DFT results

Crystal, Case, Functional, E_strain [meV/atom], Average in-plane stress (tensile positive) [GPa]
hexagonal LiO, "biaxially strained by +1.6% in the (10-10) plane, cell otherwise fixed", r²SCAN, 1.564, 3.004